First-principles data

tetragonal DyPS4 in I4_1/acd, V_Dy center, Wyckoff position 8a at (0, 0.25, 0.38), chemical potentials most favourable to the defect; r2SCAN with HSE06 band edges (remark: further charges may be stable); formation energy in the +1 charge state with the Fermi level at the valence band maximum: 0.89 eV; formation energy in the 0 charge state with the Fermi level at the valence band maximum: 2.45 eV; formation energy in the -1 charge state with the Fermi level at the valence band maximum: 3.25 eV; formation energy in the -2 charge state with the Fermi level at the valence band maximum: 4.73 eV; formation energy in the -3 charge state with the Fermi level at the valence band maximum: 6.26 eV
stibnite antimony trisulfide in Pnma, P_S center, Wyckoff position 4c at (0.38, 0.25, 0.56), growth conditions giving the defect its lowest formation energy; r2SCAN+rVV10 with HSE06 band edges; formation energy in the +3 charge state with the Fermi level at the valence band maximum: -1.39 eV; formation energy in the +2 charge state with the Fermi level at the valence band maximum: -0.10 eV; formation energy in the +1 charge state with the Fermi level at the valence band maximum: -0.03 eV; formation energy in the 0 charge state with the Fermi level at the valence band maximum: 1.20 eV; formation energy in the -1 charge state with the Fermi level at the valence band maximum: 1.62 eV
pyrite platinum diphosphide, As_P center, optimal growth conditions for forming the defect; r2SCAN with HSE06 band edges; formation energy in the 0 charge state with the Fermi level at the valence band maximum: 0.18 eV
Bi7Ta3O18 in P1, Bi vacancy, site 1a at 0.9 0.7 0.41, in the growth that favours it most; r2SCAN with HSE06 band edges; formation energy in the +2 charge state with the Fermi level at the valence band maximum: 2.25 eV; formation energy in the +1 charge state with the Fermi level at the valence band maximum: 2.84 eV; formation energy in the -3 charge state with the Fermi level at the valence band maximum: 6.41 eV
orthorhombic Nb2PS10 in P2_12_12, V_Nb center, Wyckoff position 4c at (0.21, 0.75, 0.43), growth conditions giving the defect its lowest formation energy; r2SCAN+rVV10 with HSE06 band edges (remark: further charges may be stable); formation energy in the +1 charge state with the Fermi level at the valence band maximum: 2.16 eV; formation energy in the 0 charge state with the Fermi level at the valence band maximum: 1.73 eV; formation energy in the -1 charge state with the Fermi level at the valence band maximum: 2.50 eV; formation energy in the -2 charge state with the Fermi level at the valence band maximum: 4.27 eV; formation energy in the -3 charge state with the Fermi level at the valence band maximum: 6.90 eV
Rb4Mg3H10 in Cmce, Li on Mg's site, site 4a at 0 0 0, in equilibrium with the phases into which the crystal would decompose; r2SCAN with HSE06 band edges; formation energy in the +1 charge state with the Fermi level at the valence band maximum: -0.69 eV; formation energy in the -1 charge state with the Fermi level at the valence band maximum: 3.49 eV
monoclinic barium trimolybdate in P2_1/c, Ta_Mo center, Wyckoff 4e, fractional coordinates (0.33, 0.65, 0.63), defect formation energy minimized over allowed chemical potentials; r2SCAN with HSE06 band edges (remark: further charges may be stable); formation energy in the 0 charge state with the Fermi level at the valence band maximum: 2.21 eV; formation energy in the -1 charge state with the Fermi level at the valence band maximum: 3.56 eV
monoclinic Al3InN4 in Cm, Si_Al center, lattice site 2a (0.5 0 0.5), host decomposition products as atomic reservoirs; r2SCAN with HSE06 band edges (remark: further charges may be stable); formation energy in the +1 charge state with the Fermi level at the valence band maximum: -1.87 eV; formation energy in the 0 charge state with the Fermi level at the valence band maximum: 1.59 eV
orthorhombic tungsten trioxide in Pbcn, V_O center, Wyckoff 8d, x = 0.22, y = 0.49, z = 0.01, optimal growth conditions for forming this defect; r2SCAN with HSE06 band edges (remark: further charges may be stable); formation energy in the +2 charge state with the Fermi level at the valence band maximum: -4.25 eV; formation energy in the +1 charge state with the Fermi level at the valence band maximum: -1.39 eV; formation energy in the 0 charge state with the Fermi level at the valence band maximum: 1.49 eV
monoclinic MgCu2SiSe3S in Cm, V_Cu center, optimal growth conditions for forming the defect; r2SCAN with HSE06 band edges; formation energy in the 0 charge state with the Fermi level at the valence band maximum: 1.03 eV; formation energy in the -1 charge state with the Fermi level at the valence band maximum: 1.17 eV
monoclinic Cs2I4O11 in P2_1/c, Cl_O center, 4e (0.4, 0.03, 0.61), μi from equilibrium with the host's decomposition phases; r2SCAN with HSE06 band edges (remark: further charges may be stable); formation energy in the +1 charge state with the Fermi level at the valence band maximum: -0.40 eV
xenotime yttrium phosphate in I4_1/amd, V_O center, optimal growth conditions for forming the defect; r2SCAN with HSE06 band edges (remark: further charges may be stable); formation energy in the +2 charge state with the Fermi level at the valence band maximum: -4.36 eV; formation energy in the +1 charge state with the Fermi level at the valence band maximum: -1.37 eV; formation energy in the 0 charge state with the Fermi level at the valence band maximum: 1.25 eV; formation energy in the -1 charge state with the Fermi level at the valence band maximum: 8.12 eV
BaWTeO5F2 in P21/c, S on F's site, site 4e at 0.0 0.67 0.97, in the growth that favours it most; r2SCAN with HSE06 band edges (remark: further charges may be stable); formation energy in the 0 charge state with the Fermi level at the valence band maximum: 3.74 eV; formation energy in the -1 charge state with the Fermi level at the valence band maximum: 5.95 eV
monoclinic KC3O4N3 in C2/m, S_O center, Wyckoff position 8j (0.19, 0.25, 0.69), chemical potentials set by the decomposition products; r2SCAN with HSE06 band edges (remark: further charges may be stable); formation energy in the 0 charge state with the Fermi level at the valence band maximum: 0.37 eV; formation energy in the -1 charge state with the Fermi level at the valence band maximum: 2.13 eV
monoclinic Zn3SeS2 in Cc, Se_i center, optimal growth conditions for forming the defect; r2SCAN with HSE06 band edges; formation energy in the +2 charge state with the Fermi level at the valence band maximum: 1.93 eV; formation energy in the +1 charge state with the Fermi level at the valence band maximum: 2.21 eV; formation energy in the 0 charge state with the Fermi level at the valence band maximum: 2.90 eV; formation energy in the -1 charge state with the Fermi level at the valence band maximum: 6.11 eV; formation energy in the -2 charge state with the Fermi level at the valence band maximum: 8.83 eV
tetragonal magnesium orthotitanate in P4_122, V_Mg center, Wyckoff position 4a at (0, 0.25, 0), chemical potentials most favourable to the defect; r2SCAN with HSE06 band edges; formation energy in the +3 charge state with the Fermi level at the valence band maximum: 1.50 eV; formation energy in the +2 charge state with the Fermi level at the valence band maximum: 2.12 eV; formation energy in the +1 charge state with the Fermi level at the valence band maximum: 3.17 eV; formation energy in the -1 charge state with the Fermi level at the valence band maximum: 5.32 eV; formation energy in the -2 charge state with the Fermi level at the valence band maximum: 7.18 eV
tetragonal TiBa3S5 in I4/mcm, V_S center, Wyckoff position 4c at (0, 0, 0), growth conditions giving the defect its lowest formation energy; r2SCAN+rVV10 with HSE06 band edges (remark: further charges may be stable); formation energy in the +2 charge state with the Fermi level at the valence band maximum: -2.19 eV; formation energy in the +1 charge state with the Fermi level at the valence band maximum: -0.27 eV; formation energy in the 0 charge state with the Fermi level at the valence band maximum: 1.89 eV
BaTiF6 in R-3m, Ta on Ti's site, in the growth that favours it most; r2SCAN with HSE06 band edges (remark: further charges may be stable; Its formation energy is below zero at every Fermi level, so either the crystal takes up this defect in bulk, or a competing phase that would limit it isn't listed); formation energy in the +1 charge state with the Fermi level at the valence band maximum: -5.26 eV
orthorhombic BaTeS3 in Pnma, Sb_Te center, optimal growth conditions for forming the defect; r2SCAN+rVV10 with HSE06 band edges; formation energy in the +1 charge state with the Fermi level at the valence band maximum: -0.04 eV; formation energy in the 0 charge state with the Fermi level at the valence band maximum: 0.69 eV; formation energy in the -1 charge state with the Fermi level at the valence band maximum: 1.68 eV
inverse spinel magnesium gallate in Imma, N_O center, Wyckoff 8i, x = 0.24, y = 0.25, z = 0.0, growth conditions giving the defect its lowest formation energy; r2SCAN with HSE06 band edges; formation energy in the +1 charge state with the Fermi level at the valence band maximum: 1.25 eV; formation energy in the 0 charge state with the Fermi level at the valence band maximum: 2.52 eV; formation energy in the -1 charge state with the Fermi level at the valence band maximum: 5.04 eV
WMoS4 in P-3m1, Mo vacancy, in the growth that favours it most; r2SCAN+rVV10 with HSE06 band edges; formation energy in the 0 charge state with the Fermi level at the valence band maximum: 4.43 eV; formation energy in the -1 charge state with the Fermi level at the valence band maximum: 4.83 eV; formation energy in the -2 charge state with the Fermi level at the valence band maximum: 5.44 eV
rhombohedral DyKS2 in R-3m, Ba_K center, optimal growth conditions for forming the defect; r2SCAN+rVV10 with HSE06 band edges; formation energy in the +1 charge state with the Fermi level at the valence band maximum: -2.60 eV; formation energy in the 0 charge state with the Fermi level at the valence band maximum: 0.55 eV
Ag2HgSnTe2S2 in C2, Te vacancy, in the growth that favours it most; r2SCAN+rVV10 with HSE06 band edges (remark: further charges may be stable); formation energy in the 0 charge state with the Fermi level at the valence band maximum: 1.11 eV
monoclinic TiGeO4 in P2_1/c, Ge_Ti center, optimal growth conditions for forming the defect; r2SCAN with HSE06 band edges (remark: Its formation energy is below zero at every Fermi level, so either the crystal takes up this defect in bulk, or a competing phase that would limit it isn't listed); formation energy in the +2 charge state with the Fermi level at the valence band maximum: 0.48 eV; formation energy in the +1 charge state with the Fermi level at the valence band maximum: -0.41 eV; formation energy in the 0 charge state with the Fermi level at the valence band maximum: -0.30 eV
monoclinic AgLaCaTe3 in P2_1/m, V_Te center, Wyckoff 2e, fractional coordinates (0.75, 0.25, 1.0), defect formation energy minimized over allowed chemical potentials; r2SCAN+rVV10 with HSE06 band edges (remark: further charges may be stable); formation energy in the +2 charge state with the Fermi level at the valence band maximum: 1.37 eV; formation energy in the +1 charge state with the Fermi level at the valence band maximum: 1.83 eV; formation energy in the 0 charge state with the Fermi level at the valence band maximum: 2.37 eV
kesterite SnZnAg2Te4, F_Te center, optimal growth conditions for forming the defect; r2SCAN+rVV10 with HSE06 band edges; formation energy in the +1 charge state with the Fermi level at the valence band maximum: 1.33 eV; formation energy in the 0 charge state with the Fermi level at the valence band maximum: 1.98 eV; formation energy in the -1 charge state with the Fermi level at the valence band maximum: 2.08 eV
chalcopyrite CuBSe2, Si_B center, optimal growth conditions for forming the defect; r2SCAN with HSE06 band edges; formation energy in the +1 charge state with the Fermi level at the valence band maximum: 0.56 eV; formation energy in the 0 charge state with the Fermi level at the valence band maximum: 2.45 eV; formation energy in the -1 charge state with the Fermi level at the valence band maximum: 3.76 eV; formation energy in the -2 charge state with the Fermi level at the valence band maximum: 6.62 eV; formation energy in the -3 charge state with the Fermi level at the valence band maximum: 9.19 eV
monoclinic As2Se2S in C2/m, Ge_As center, Wyckoff 4i, x = 0.11, y = 0, z = 0.42, growth conditions giving the defect its lowest formation energy; r2SCAN+rVV10 with HSE06 band edges; formation energy in the +1 charge state with the Fermi level at the valence band maximum: 1.00 eV; formation energy in the 0 charge state with the Fermi level at the valence band maximum: 0.92 eV; formation energy in the -1 charge state with the Fermi level at the valence band maximum: 0.93 eV
Mg2(BO3)F in Pnma, Mg vacancy, site 4c at 0.13 0.25 0.57, in the growth that favours it most; r2SCAN with HSE06 band edges (remark: further charges may be stable); formation energy in the +2 charge state with the Fermi level at the valence band maximum: 4.34 eV; formation energy in the -1 charge state with the Fermi level at the valence band maximum: 3.98 eV; formation energy in the -2 charge state with the Fermi level at the valence band maximum: 6.80 eV
tetragonal Cu2BiLaO2Se2 in P4mm, O_Se center, 1b site (0.5, 0.5, 0.82), under growth conditions most favorable to the defect; r2SCAN with HSE06 band edges; formation energy in the 0 charge state with the Fermi level at the valence band maximum: 1.22 eV; formation energy in the -1 charge state with the Fermi level at the valence band maximum: 3.07 eV; formation energy in the -2 charge state with the Fermi level at the valence band maximum: 4.03 eV
tetragonal TiHfBa2O6 in P4mm, N_O center, 1b site (0.5, 0.5, 0.96), under growth conditions most favorable to the defect; r2SCAN with HSE06 band edges (remark: further charges may be stable); formation energy in the +3 charge state with the Fermi level at the valence band maximum: -2.14 eV; formation energy in the +2 charge state with the Fermi level at the valence band maximum: -0.95 eV; formation energy in the +1 charge state with the Fermi level at the valence band maximum: 0.57 eV; formation energy in the 0 charge state with the Fermi level at the valence band maximum: 2.09 eV; formation energy in the -1 charge state with the Fermi level at the valence band maximum: 3.69 eV
tetragonal CuMgAs in P4/nmm, Al_Mg center, optimal growth conditions for forming the defect; r2SCAN with HSE06 band edges (remark: further charges may be stable); formation energy in the +1 charge state with the Fermi level at the valence band maximum: 1.27 eV; formation energy in the 0 charge state with the Fermi level at the valence band maximum: 1.49 eV